Simulation summary

At the DFT (r2SCAN) level, BaAgCr2O8 (P-1) shows an E above hull of 56 meV/atom, an E$_{coh}$ per atom of 4.75 eV/atom and a density of 4.66 g/cm³.